Simulation summary

We ran Meep, on r2SCAN on LaAg2Si2 (I4/mmm) (gap: HSE06) and found that its mask's difference in best focus between two pitches is 8.6 nm and its contrast of the mask's dense lines is 93.4 %.

We ran r²SCAN on InTiIrO6 (P42nm) and found that its electron density of states mass is 2.2 m_e, its effective density of conduction states at 300 K is 8.1e+19 per cm³, its distance to the next conduction band of its spin is 0.04 eV, its hole mass is 3.9 m_e, its hole density of states mass is 5.1 m_e and its effective density of valence states at 300 K is 2.9e+20 per cm³.